orthorhombic SrZrF6 (Pmn21, no. 31)
functional: r2SCAN
cell volume (Z = 2): 207.7 Å³

rhombohedral BaSr2TeO6 (R-3, no. 148)
functional: r2SCAN
cell volume (hexagonal axes, Z = 3): 485.7 Å³

Al5InAs6 (P-31m)
functional: r2SCAN
cell volume: 228.0 Å³
number of atoms in the cell: 12

monoclinic AgBi2FeS5 (P2/m, no. 10)
functional: r2SCAN
cell volume (Z = 2): 440.8 Å³

ZnHfO3 (Imma)
functional: r2SCAN
cell volume: 995.2 Å³
number of formula units Z: 16
volume per atom: 12.44 Å³

TlPd2S3 (R-3m)
functional: r2SCAN
cell volume (hexagonal axes): 793.1 Å³
number of atoms in the cell: 36

orthorhombic Rb2PdTe2 (Immm, no. 71)
functional: r2SCAN
cell volume (Z = 2): 355.9 Å³
volume per atom: 35.59 Å³

cubic Cd3ZnSe4 (P-43m, no. 215)
functional: r2SCAN
cell volume: 217.3 Å³
number of formula units Z: 1

hexagonal VPbS2 (P63/mmc, no. 194)
functional: PBEsol
cell volume (8 atoms): 155.9 Å³
volume per atom: 19.48 Å³

cubic LiLuPdGe (F-43m, no. 216)
functional: PBEsol
cell volume: 257.9 Å³
number of formula units Z: 4

monoclinic BaPbO2 (C2/m, no. 12)
functional: r2SCAN+rVV10
cell volume: 316.8 Å³
number of atoms in the cell: 16

tetragonal Na6WN4 (P42/nmc, no. 137)
functional: HSE06+D3
cell volume (22 atoms): 298.8 Å³
volume per atom: 13.58 Å³